Calculated properties

* SrTiOsO6 (space group C2): r²SCAN E above hull 24 meV atom⁻¹, cohesive energy of the solid 5.89 eV/atom, crystallographic density Dx 5.65 g/cm3, DFT+SOC formation energy -2.380 eV/atom